Simulation summary

formula; space group; method; result
ScGaAl; No. 62; DFT-r2SCAN; "real part of the dielectric constant at a wavelength of 633 nm 1.2; imaginary dielectric function ε_2(633 nm) 22"
K2PtCl3F; No. 38; DFT-HSE06; theoretical VBM–CBM gap 3.23 eV